Computed values

compound; space group; functional; result
Zr3Mn8Zn; P3m1; r²SCAN; "ΔE_hull 62 meV/atom; cohesive energy 3.79 eV per atom; DOS at E_F 0.72 per eV per atom; band-structure Sommerfeld coefficient γ_band 20.3 mJ/(mol K²); crystal density 6.75 g/cm³"
orthorhombic PdCu14Ge; Amm2, #38; r²SCAN; "ΔE_hull 29 meV/atom; cohesive energy 3.93 eV per atom; DOS at E_F 0.32 per eV per atom; band-structure Sommerfeld coefficient γ_band 12.0 mJ/(mol K²); crystal density 9.31 g/cm³"
orthorhombic La3ZnGe2; Pnma, #62; r²SCAN; "ΔE_hull 54 meV/atom; cohesive energy 4.29 eV per atom; DOS at E_F 0.48 per eV per atom; band-structure Sommerfeld coefficient γ_band 6.78 mJ/(mol K²); crystal density 6.36 g/cm³"
rhombohedral Ba2Sr2Ca15; R-3m, #166; r²SCAN; "ΔE_hull 75 meV/atom; cohesive energy 1.98 eV per atom; DOS at E_F 1.06 per eV per atom; band-structure Sommerfeld coefficient γ_band 47.5 mJ/(mol K²); crystal density 1.84 g/cm³"
La2Fe3Si5; Ibam; r²SCAN; "ΔE_hull 51 meV/atom; cohesive energy 4.99 eV per atom; DOS at E_F 0.39 per eV per atom; band-structure Sommerfeld coefficient γ_band 9.2 mJ/(mol K²); crystal density 5.82 g/cm³"
tetragonal Hf2FeCoIr2Ga2; P-4m2, #115; r²SCAN; "ΔE_hull 128 meV/atom; cohesive energy 5.87 eV per atom; DOS at E_F 0.30 per eV per atom; band-structure Sommerfeld coefficient γ_band 5.60 mJ/(mol K²); crystal density 13.94 g/cm³; formation energy with SOC -0.620 eV per atom"
hexagonal YZrNi4Ga2; P-6m2, #187; r²SCAN; "ΔE_hull 19 meV/atom; cohesive energy 4.83 eV per atom; DOS at E_F 0.68 per eV per atom; band-structure Sommerfeld coefficient γ_band 12.80 mJ/(mol K²); crystal density 7.55 g/cm³"
Ni8ZnSi2; C2/m; r²SCAN; "ΔE_hull 64 meV/atom; cohesive energy 4.67 eV per atom; DOS at E_F 0.60 per eV per atom; band-structure Sommerfeld coefficient γ_band 15.6 mJ/(mol K²); crystal density 8.30 g/cm³"
rhombohedral VZn3Ga3; R-3m, #166; r²SCAN; "ΔE_hull 26 meV/atom; cohesive energy 2.64 eV per atom; DOS at E_F 0.25 per eV per atom; band-structure Sommerfeld coefficient γ_band 4.06 mJ/(mol K²); crystal density 6.96 g/cm³"
rhombohedral Sc4Ir2CuZn; R-3m, #166; r²SCAN; "ΔE_hull 7 meV/atom; cohesive energy 5.22 eV per atom; DOS at E_F 0.60 per eV per atom; band-structure Sommerfeld coefficient γ_band 11.36 mJ/(mol K²); crystal density 8.45 g/cm³; formation energy with SOC -0.753 eV per atom"
tetragonal Ca5Ni2As; I4/mcm, #140; r²SCAN; "ΔE_hull 69 meV/atom; cohesive energy 3.26 eV per atom; DOS at E_F 0.36 per eV per atom; band-structure Sommerfeld coefficient γ_band 6.80 mJ/(mol K²); crystal density 3.24 g/cm³"
tetragonal WIr3Ga2; P4/mmm, #123; r²SCAN; "ΔE_hull 52 meV/atom; cohesive energy 6.23 eV per atom; DOS at E_F 0.34 per eV per atom; band-structure Sommerfeld coefficient γ_band 4.86 mJ/(mol K²); crystal density 17.55 g/cm³; formation energy with SOC -0.365 eV per atom"
V6IrPd; Pm-3; r²SCAN; "ΔE_hull 14 meV/atom; cohesive energy 5.26 eV per atom; DOS at E_F 1.06 per eV per atom; band-structure Sommerfeld coefficient γ_band 19.92 mJ/(mol K²); crystal density 9.27 g/cm³; formation energy with SOC -0.355 eV per atom"
orthorhombic GdPd2Ga; Pnma, #62; r²SCAN; "ΔE_hull 0.0 meV/atom; cohesive energy 4.65 eV per atom; DOS at E_F 0.52 per eV per atom; band-structure Sommerfeld coefficient γ_band 4.88 mJ/(mol K²); crystal density 9.88 g/cm³"
tetragonal NbNiRu2; P4/mmm, #123; r²SCAN; "ΔE_hull 0.0 meV/atom; cohesive energy 6.14 eV per atom; DOS at E_F 0.81 per eV per atom; band-structure Sommerfeld coefficient γ_band 7.64 mJ/(mol K²); crystal density 10.73 g/cm³"
monoclinic La3Ir2Zn4; C2/m, #12; r²SCAN; "ΔE_hull 18 meV/atom; cohesive energy 4.12 eV per atom; DOS at E_F 0.63 per eV per atom; band-structure Sommerfeld coefficient γ_band 13.41 mJ/(mol K²); crystal density 8.85 g/cm³; formation energy with SOC -0.561 eV per atom"